Within PBEsol, tungsten on the sodium site ($\mathrm{W_{Na}}$) in NaNO$_2$ (Imm2) (1/8 substitution) is found to have a net spin moment of the cell of 1 μB and a largest spin moment on one atom of 0.101 μB.

A neutral interstitial copper atom ($\mathrm{Cu_{i}}$) in α-CsHF$_2$ (I4/mcm) (32 atoms per supercell) was studied in PBEsol, where its net spin moment of the cell equals 1 μB and its largest spin moment on one atom equals 0.482 μB.

A neutral aluminum vacancy ($\mathrm{V_{Al}}$) (site 2 of 3) in InGa$_2$Al$_3$N$_6$ (Pm) (24 atoms per supercell) was studied in LDA (remark: doubtful: the moment doesn't fit the electron count, so bands are partly filled on this k-mesh), where its net spin moment of the cell equals 2.414 μB and its largest spin moment on one atom equals 0.239 μB.

A neutral Si vacancy (site 1 of 2) in SnSi3O8 (Cmmm) (24-atom cell) was studied in PBEsol (remark: doubtful: the moment doesn't fit the electron count, so bands are partly filled on this k-mesh), where its net spin moment of the cell equals 3.768 μB and its largest spin moment on one atom equals 0.468 μB.

Cl substituting for O (site 4 of 4) in Na2HPO4 (P21) (1 in 16) was studied in PBEsol, where its net spin moment of the cell equals 1 μB and its largest spin moment on one atom equals 0.167 μB.

Sulfur on the nitrogen site ($\mathrm{S_{N}}$) in CsLaNF (R3m) (1/7 substitution) was studied in PBE (remark: doubtful), where its net spin moment of the cell equals 0.475 μB and its largest spin moment on one atom equals 0.011 μB.

Within AM05, sulfur on the arsenic site ($\mathrm{S_{As}}$) (3-fold site) in a sheet of As$_2$Te$_3$ (doped with 12.5% sulfur) (remark: doubtful) is found to have a net spin moment of the cell of 0.292 μB and a largest spin moment on one atom of 0.090 μB.

Within PBE0, Bi substituting for Sn in SnMoS4 (P-6m2) (under -2% of biaxial strain in the (0001) plane, 1 in 4) (remark: doubtful) is found to have a net spin moment of the cell of 0.000 μB and a largest spin moment on one atom of 0.000 μB.

A neutral lutetium vacancy ($\mathrm{V_{Lu}}$) in Lu$_2$MnS$_4$ (Fd$\bar{3}$m) (28 atoms per supercell) was studied in PBEsol, where its net spin moment of the cell equals 17 μB and its largest spin moment on one atom equals 4.057 μB.

A neutral oxygen vacancy ($\mathrm{V_{O}}$) (site 1 of 8) in HfTi$_3$O$_8$ (Cm) (36 atoms per supercell) was studied in r2SCAN (remark: doubtful: the moment doesn't fit the electron count, so bands are partly filled on this k-mesh), where its net spin moment of the cell equals 0.667 μB and its largest spin moment on one atom equals 0.182 μB.

Within PBE, a neutral silicon vacancy ($\mathrm{V_{Si}}$) (site 6 of 7) in GeSi$_{11}$ (Pmm2) (24 atoms per supercell) (remark: doubtful) is found to have a net spin moment of the cell of 0.125 μB and a largest spin moment on one atom of 0.008 μB.

Within vdW-DF-cx, a neutral molybdenum vacancy ($\mathrm{V_{Mo}}$) in 3R-MoTe$_2$ (36 atoms per supercell) (remark: doubtful: the moment doesn't fit the electron count, so bands are partly filled on this k-mesh) is found to have a net spin moment of the cell of 1.429 μB and a largest spin moment on one atom of 0.257 μB.

A neutral W vacancy in WMoS4 (Pmma) (24-atom cell) was studied in r2SCAN+D3(BJ) (remark: doubtful: the moment doesn't fit the electron count, so bands are partly filled on this k-mesh), where its net spin moment of the cell equals 2.688 μB and its largest spin moment on one atom equals 0.287 μB.

A neutral selenium vacancy ($\mathrm{V_{Se}}$) in Mo$_2$S$_2$SeTe (P3m1) (24 atoms per supercell) was studied in PBE+D3(BJ) (remark: doubtful), where its net spin moment of the cell equals 0.123 μB and its largest spin moment on one atom equals 0.038 μB.

A neutral titanium vacancy ($\mathrm{V_{Ti}}$) in BaSrTi$_2$O$_6$ (Imm2) (30 atoms per supercell) was studied in PBE, where its net spin moment of the cell equals 3.997 μB and its largest spin moment on one atom equals 0.394 μB.

Within PBEsol, the neutral silicon self-interstitial ($\mathrm{Si_{i}}$) in Si (54 atoms per supercell) (remark: doubtful) is found to have a net spin moment of the cell of 0.284 μB and a largest spin moment on one atom of 0.044 μB.